CdZnTe2 in P3m1 by Stillinger-Weber (force field) → conventional cell volume 124.1 Å³, number of formula units Z 1, volume per atom 31.02 Å³
Co9O in P-3m1 by DFT (PBE) → conventional cell volume 221.0 Å³, number of formula units Z 2, volume per atom 11.05 Å³